Computed values

formula  space group  functional  remark  magnetic moment [μB/formula unit]
ScPtAu8 intermetallic  P4/m, No. 83  DFT-r2SCAN  -  0.00
Sb3AtI9Br5Cl18  P1, No. 1  rev-vdW-DF2  -  0.00
La2HPO2  Cm, No. 8  r2SCAN+D4  -  0.00
Na2MnP2O7  P1, No. 1  r2SCAN+U  -  0.00
Ge3OF4  P213, No. 198  r2SCAN+rVV10  -  0.00
GdAtBr2  C2/m, No. 12  r2SCAN+rVV10  -  0.00
NiTiTeO6  P-31c, No. 163  r2SCAN+U  -  0.00
Pd4Ni2Pt3 intermetallic  Fmm2, No. 42  DFT-HSE06  another spin order may be lower  4.92
zirconium cobalt platinum silicide ZrCo6Pt4Si2  P-6m2, No. 187  DFT-PBEsol  another spin order may be lower  8.21
Ba2Ir2BBr2  I4/mmm  r2SCAN+rVV10  the magnetic order is undecided  0.29
Fe6CoGe  R-3m  DFT-r2SCAN  -  17.19
silver gold fluoride AgAuF4  Cmc21, No. 36  r2SCAN+rVV10  -  0.00